{"formula": "AlHg2AgS4", "sg": "I-42m", "case": "Nd_Hg defect, in the growth that favours it most", "xc": "r2SCAN with HSE06 band edges", "E_form (EF at midgap) [eV]": 0.61}
{"formula": "B-tantala", "case": "H_O defect, site 8f at 0.11 0.45 0.97, in the growth that favours it most", "xc": "r2SCAN with HSE06 band edges", "remark": "further charges may be stable", "E_form (EF at midgap) [eV]": -0.24}
{"formula": "CuY3SiS7", "sg": "P6_3", "case": "F_S defect, site 6c at 0.11 0.58 0.74, in the growth that favours it most", "xc": "r2SCAN with HSE06 band edges", "E_form (EF at midgap) [eV]": 1.00}
{"formula": "Tl2GeSe3", "sg": "P-1", "case": "Se on Ge's site, in the growth that favours it most", "xc": "r2SCAN+rVV10 with HSE06 band edges", "E_form (EF at midgap) [eV]": 0.98}
{"formula": "RuTaAs", "sg": "F-43m", "case": "N_As defect, in the growth that favours it most", "xc": "r2SCAN with HSE06 band edges", "remark": "further charges may be stable", "E_form (EF at midgap) [eV]": 6.17}
{"formula": "MgO", "sg": "Fm-3m", "case": "S on O's site, in the growth that favours it most", "xc": "r2SCAN with HSE06 band edges", "remark": "further charges may be stable", "E_form (EF at midgap) [eV]": 2.85}
{"formula": "Ca2MgAs2", "sg": "Cmc21", "case": "O on As's site, site 4a at 0 0.18 0.75, in the growth that favours it most", "xc": "r2SCAN+rVV10 with HSE06 band edges", "E_form (EF at midgap) [eV]": 1.65}
{"formula": "Ge3TeSe2", "sg": "P3m1", "case": "Se_i defect, in the growth that favours it most", "xc": "r2SCAN+rVV10 with HSE06 band edges", "remark": "further charges may be stable", "E_form (EF at midgap) [eV]": 2.15}
{"formula": "SrZnPF", "sg": "P4/nmm", "case": "Sr vacancy, in the growth that favours it most", "xc": "r2SCAN with HSE06 band edges", "E_form (EF at midgap) [eV]": 1.88}
{"formula": "Tb3WO6(BO3)", "sg": "P63", "case": "interstitial O, in the growth that favours it most", "xc": "r2SCAN with HSE06 band edges", "E_form (EF at midgap) [eV]": 2.31}
{"formula": "rock-salt SrTe", "sg": "Fm-3m", "case": "I on Te's site, in the growth that favours it most", "xc": "r2SCAN+rVV10 with HSE06 band edges", "E_form (EF at midgap) [eV]": -1.19}
{"formula": "chalcostibite copper antimony disulfide", "case": "S_i defect, in the growth that favours it most", "xc": "r2SCAN+rVV10 with HSE06 band edges", "E_form (EF at midgap) [eV]": 2.19}
{"formula": "La2OSeF2", "sg": "R-3m", "case": "V_O defect, in the growth that favours it most", "xc": "r2SCAN with HSE06 band edges", "remark": "further charges may be stable", "E_form (EF at midgap) [eV]": 0.03}
{"formula": "beta-WLa2O6", "sg": "P2_12_12_1", "case": "H_i defect, in the growth that favours it most", "xc": "r2SCAN with HSE06 band edges", "E_form (EF at midgap) [eV]": 0.09}
{"formula": "MgHgZn2S4", "sg": "I-42m", "case": "Zn vacancy, in the growth that favours it most", "xc": "r2SCAN with HSE06 band edges", "remark": "further charges may be stable", "E_form (EF at midgap) [eV]": 1.77}
{"formula": "tetragonal silver indium diselenide", "case": "V_Se defect, in the growth that favours it most", "xc": "r2SCAN+rVV10 with HSE06 band edges", "E_form (EF at midgap) [eV]": 1.55}
{"formula": "AlHg2CuTe4", "sg": "Pmn2_1", "case": "V_Cu defect, in the growth that favours it most", "xc": "r2SCAN+rVV10 with HSE06 band edges", "E_form (EF at midgap) [eV]": -0.06}
{"formula": "Mo4Nd2TlLiO16", "sg": "C2/c", "case": "V_Tl defect, in the growth that favours it most", "xc": "r2SCAN with HSE06 band edges", "remark": "further charges may be stable", "E_form (EF at midgap) [eV]": 0.68}
{"formula": "ZnGa2Se4", "sg": "P-42m", "case": "Co on Zn's site, in the growth that favours it most", "xc": "r2SCAN with HSE06 band edges", "remark": "further charges may be stable", "E_form (EF at midgap) [eV]": -0.02}
{"formula": "palmierite-type barium orthophosphate", "case": "H_i defect, in the growth that favours it most", "xc": "r2SCAN with HSE06 band edges", "E_form (EF at midgap) [eV]": 1.42}
{"formula": "ZnCd2MgTe4", "sg": "I-4", "case": "V_Te defect, in the growth that favours it most", "xc": "r2SCAN+rVV10 with HSE06 band edges", "E_form (EF at midgap) [eV]": 1.83}
{"formula": "silver metagermanate", "sg": "P2_12_12_1", "case": "C_O defect, site 4a at 0.19 0.64 0.71, in equilibrium with the phases into which the crystal would decompose", "xc": "r2SCAN with HSE06 band edges", "E_form (EF at midgap) [eV]": 8.77}
{"formula": "Ag2ZrSe2O6F2", "sg": "Cmce", "case": "N_O defect, site 8f at 0 0.24 0.92, in equilibrium with the phases into which the crystal would decompose", "xc": "r2SCAN with HSE06 band edges", "E_form (EF at midgap) [eV]": 3.05}
{"formula": "Ga2Ca5Sb6", "sg": "Pbam", "case": "Se_Sb defect, site 4h at 0.16 0.09 0.5, in the growth that favours it most", "xc": "r2SCAN+rVV10 with HSE06 band edges", "remark": "further charges may be stable", "E_form (EF at midgap) [eV]": 1.12}